Sn (100) on an antifluorite-structured Li₂O (110) substrate by r2SCAN+rVV10 (remark: this method failed a lab check: a work of adhesion's change between two substrates) -> work of separation 0.61 J/m², W_ad (capped at 2γ_metal) 0.61 J/m², contact angle θ 88 degrees
trigonal Sr₂Ag₆In in P-3m1 by r²SCAN (remark: metallic, and in good metals electrons carry most of the heat) -> ratio of bulk to shear moduli (K/G) 4.34, speed of longitudinal sound waves 3.20 km/s, shear-wave speed c_s 1.34 km/s, average sound velocity 1.52 km/s, Θ_D 158 K, κ_L,min 0.40 W/m-K
orthorhombic BaAg₁₀In₂ in Fmmm by r²SCAN -> principal EFG component V_zz at the Ba site 2.05 ×10²¹ V/m², EFG asymmetry parameter η at the Ba site 0.52, absolute value of the nuclear quadrupole coupling constant of barium 11.7 MHz, highest zero-field quadrupole resonance frequency of the Ba nuclei 6.11 MHz, principal EFG component V_zz at the In site -3.79 ×10²¹ V/m², EFG asymmetry parameter η at the In site 0.80
triclinic CaMg(HAsO₄)₂·2H₂O in P-1 by r2SCAN+rVV10 -> hole effective mass along a direction 6° from [110] 8.3 m_0, hole effective mass along a direction 4° from [1−10] 13 m_0
tetragonal Ag₂BeSiTe₄ in I-4 by HSE -> net magnetic moment μ 0.00 μB/atom
tetragonal Ta₄Pt in I4/m, Pd_Pt, 1/5 substitution by GGA-PBEsol -> ΔE_sub 0.85 eV
C40H24F4N2O8Rh2 in P-1 by r2SCAN+rVV10 -> elastic tensor component C24 1.5 GPa, elastic tensor component C25 -1.0 GPa, elastic tensor component C26 -0.1 GPa, elastic tensor component C34 -3.2 GPa, elastic tensor component C35 1.0 GPa, elastic tensor component C36 1.3 GPa
TiV3Se8 in R-3m by r2SCAN+rVV10 -> slope of ln(magnetic moment) vs. ln(volume) 0.39, bulk modulus under hydrostatic loading 32.3 GPa
orthorhombic Cs₂PO₃F in Pnma by r²SCAN -> average self-force constant of Cs 34 N/m, average self-force constant of P 1024 N/m, average self-force constant of O 330 N/m, average self-force constant of F 154 N/m
monoclinic Sn₂Ge₂Se₃Te in Pm by rVV10 -> lowest zone-centre optic mode frequency (negative when imaginary) 24.65 cm⁻¹
rock-salt CdS, P_S by r2SCAN with HSE06 band edges -> (0/-) acceptor level above the valence band 0.88 eV, (0/-) acceptor level below the conduction band 0.36 eV; vs measured: CdS (P63mc): defect level above the valence band 600 meV (for P, acceptor), defect level above the valence band 600 meV, or 0.6 eV (for P, acceptor, deeper of two levels)
Na2Ca2WO6 in C2/m by HSE -> calculated lowest direct bandgap 5.04 eV, calculated E_g^SOC 4.93 eV, calculated SOC-corrected minimum direct gap 4.95 eV
orthorhombic Sc₁₁Pd₄Zn₉ in Cmmm by r²SCAN -> occupation n_3d per Sc atom 2.0, occupied Sc 3d band centre relative to E_F -1.80 eV, occupation n_4d per Pd atom 9.3, occupied Pd 4d band centre relative to E_F -3.83 eV, occupation n_3d per Zn atom 9.9, occupied Zn 3d band centre relative to E_F -7.23 eV
rhombohedral Mn₄CrS₈ in R-3m by r²SCAN -> formation enthalpy -0.87 eV atom⁻¹
monoclinic Cu₂HgIn₂S₅ in Cm by HSE -> calculated E_g 0.75 eV
monoclinic Cu₂CdSiSeS₃(111) surface in Cm, Cu-terminated, with S beneath, from the bulk band edges by r²SCAN -> surface ionization potential (IP) 5.30 eV
alpha-Al₂O₃ in R-3c, La_Al by HSE -> (2+/+) double donor level above the valence band 0.36 eV, (2+/+) double donor level below the conduction band 7.74 eV, (+/0) donor level above the valence band 0.78 eV, (+/0) donor level below the conduction band 7.33 eV
YCoZn4 in F-43m, at 5 GPa by optPBE-vdW (remark: doubtful: the gap is so narrow that the bands may be inverted) -> effective mass of electrons 0.85 m_0
orthorhombic RhNbO₄ in Cmmm by r²SCAN -> real part of the relative permittivity at 633 nm 10, dielectric loss factor ε″ at 633 nm wavelength 2.8
MgZn2MnS4 in I-42m by r2SCAN shifted to the HSE06 gap -> long-wavelength limit of the optical refractive index n_∞ 2.19, ε_∞ 4.77, optical constant n at 589 nm 2.27, birefringence in the long-wavelength limit 0.012, birefringence (λ = 589 nm) 0.016, Abbe's number 20
HfNbCSn, (10-10) surface slab, approximately 8 Å thick, with Pb on the outermost Sn sites by GGA-PBEsol -> vacuum work function 3.73 eV
orthorhombic Ca₃InP₃ in Pnma, La_Ca, 4c site (0.07, 0.25, 0.1), most favorable growth conditions for this defect by r2SCAN with HSE06 band edges -> defect formation energy with E_F halfway between the VBM and CBM 0.37 eV
orthorhombic NiRuGe₂ in Pmc2₁ by r²SCAN -> interband contribution to ε_2 at 0.5 eV 28, interband contribution to ε_2 at 0.75 eV 32, interband contribution to ε_2 at 1 eV 33, interband contribution to ε_2 at 1.25 eV 27, interband contribution to ε_2 at 1.5 eV 30, interband contribution to ε_2 at 2 eV 18
tetragonal ScZr₄N₄ in I4/m by r²SCAN -> occupation n_3d per Sc atom 1.7, occupied Sc 3d band centre relative to E_F -2.48 eV, occupation n_4d per Zr atom 2.6, occupied Zr 4d band centre relative to E_F -3.59 eV, occupation n_2p per N atom 4.1, occupied N 2p band centre relative to E_F -5.13 eV
monoclinic V₃O₇ in P2₁ by r2SCAN+U -> average QTAIM atomic volume of V 6.5 Å³, average QTAIM atomic volume of O 12.0 Å³
two-layer pseudowollastonite (CaSiO₃), Hᵢ, at the chemical potential limit most favorable to the defect by r2SCAN with HSE06 band edges -> formation energy E_f of the defect with charge +1 for a Fermi level at the top of the valence band -2.20 eV, formation energy E_f of the defect with charge 0 for a Fermi level at the top of the valence band 2.98 eV, formation energy E_f of the defect with charge -1 for a Fermi level at the top of the valence band 6.27 eV
AgCN in R3m by HSE06+D3 (remark: doubtful: it relaxed to a cell whose proportions differ from the given one's by over 8%) -> calculated E_g 4.69 eV
orthorhombic ScCo₂Ge₄ in Pnma by r²SCAN -> distance between the nearest cobalt and germanium atoms 2.36 Å, distance between the nearest scandium and germanium atoms 2.77 Å
orthorhombic NaInGeS₄ in Cmcm by r2SCAN+rVV10 -> energy above hull (E_hull) 34 meV per atom, cohesive energy 3.66 eV atom⁻¹, crystal density 3.37 g/cm^3
D022 TaPd₃ in I4/mmm by HSE -> lowest zone-centre optic mode frequency (negative when imaginary) 121.0 cm⁻¹
trigonal Ta₂Te₃Se in P-3m1 by rVV10 -> cell volume per atom 27.0 Å³/atom
monoclinic MgAu₂F₈ in P2₁/c by GW (G₀W₀@r2SCAN) -> calculated lowest direct bandgap 6.17 eV, quasiparticle residue at the top of the valence band 0.79, renormalisation factor Z at the conduction-band minimum 0.81, calculated E_g^SOC 6.01 eV, calculated SOC-corrected minimum direct gap 6.04 eV